DFT results

According to PBEsol, Sr2Bi2O2Se3 in C2/m has a conventional cell volume (Z = 2) of 432.3 Å³.